First-principles data

| formula | space group | theory | remark | result |
|---|---|---|---|---|
| InFeGaF6 | No. 5 | PET-OMat-S (machine-learned potential) | - | conventional cell volume (Z = 2) 305.5 Å³ |
| MgZn5S2Te4 | No. 8 | HISS | - | conventional cell volume (24 atoms) 621.0 Å³ |
| Ag3BiS3 | No. 14 | r2SCAN | - | conventional cell volume 626.4 Å³; number of formula units Z 4 |
| NiRhSi4 | No. 123 | PBEsol | - | conventional cell volume 83.54 Å³; number of formula units Z 1 |
| corundum-type V2O3 | R-3c | PBE+U | - | conventional cell volume (hexagonal axes) 313.5 Å³; number of formula units Z 6; volume per atom 10.45 Å³ |
| CsP2 | No. 11 | r2SCAN | - | conventional cell volume (Z = 2) 225.7 Å³ |
| KAc2CuSe4 | I-42d | r2SCAN+rVV10 | - | conventional cell volume (Z = 4) 894.7 Å³ |
| LiHf2Cl6 | P-31m | PET-OMat-S (machine-learned potential) | - | conventional cell volume 198.2 Å³; number of formula units Z 1 |
| Mn3SnO6 | No. 7 | r2SCAN+U | - | conventional cell volume 218.2 Å³; number of atoms in the cell 20; volume per atom 10.91 Å³ |
| SiO2 | No. 82 | non-SCC DFTB (tight binding) | doubtful | conventional cell volume (24 atoms) 357.2 Å³; volume per atom 14.89 Å³ |
| Fe2BiSbO8 | No. 71 | r2SCAN | not the ground state | conventional cell volume 278.1 Å³; number of atoms in the cell 24 |
| In4Ga2Bi | Cmmm | r2SCAN | - | conventional cell volume (Z = 2) 357.4 Å³; volume per atom 25.53 Å³ |
| CoSi3 | No. 204 | r2SCAN | - | conventional cell volume 515.2 Å³; number of formula units Z 8; volume per atom 16.10 Å³ |
| K2S3O6 | No. 62 | r2SCAN | - | conventional cell volume (44 atoms) 769.6 Å³ |
| LaGa2AlSb4 | No. 12 | r2SCAN | - | conventional cell volume 423.9 Å³; number of atoms in the cell 16 |
| BaMg3Ga2 | C2/m | r2SCAN | - | conventional cell volume (24 atoms) 613.9 Å³ |